First-principles data

With DFT-r2SCAN, we obtain for Hf3TiFe4 (#123) an interband ε_2 at 3 eV of 26 and an interband ε_2 at 5 eV of 12.